Cl4 I2 In1 Na3 in P-1, triclinic, +1% biaxial strain in the (001) plane; r2SCAN; strain energy: 0.549 meV/atom; avg. in-plane stress (+ = tension): 0.295 GPa
Al4 Ga1 In1 N3 P3 in Cm, monoclinic, +3% uniaxial strain along [100]; PBEsol; strain energy: 6.701 meV/atom; σ_uniaxial (tensile > 0): 4.569 GPa
Cd4 Hg1 S4 Te1 in Imm2, orthorhombic, +2% biaxial strain in the (001) plane; PET-OMat-S (machine-learned potential); strain energy: 3.028 meV/atom; avg. in-plane stress (+ = tension): 0.863 GPa
Ga1 In1 O4 Zn1 in R3m, rhombohedral, -1% uniaxial strain along [0001]; PET-OMAD-S+D3(BJ) (machine-learned potential); strain energy: 0.637 meV/atom; σ_uniaxial (tensile > 0): -1.781 GPa
Mg3 O4 Zn1 in Pmmm, orthorhombic, +2% biaxial strain in the (100) plane, other dimensions held; LDA; strain energy: 9.577 meV/atom; avg. in-plane stress (+ = tension): 7.904 GPa
Mg7 S5 Se2 in R-3m, rhombohedral, -2.4% biaxial strain in the (0001) plane; MACE-MPA-0 (machine-learned potential); strain energy: 11.07 meV/atom; avg. in-plane stress (+ = tension): -4.175 GPa
Bi1 Na2 O6 Ta1 in R3, rhombohedral, +0.8% biaxial strain in the (10-10) plane; PBEsol; strain energy: 1.199 meV/atom; avg. in-plane stress (+ = tension): 1.905 GPa
Au3 K1 Na2 P2 in R-3m, rhombohedral, +4.5% shear strain between [1-100] and [0001]; PBEsol; strain energy: 2.391 meV/atom; stress in shear: 0.755 GPa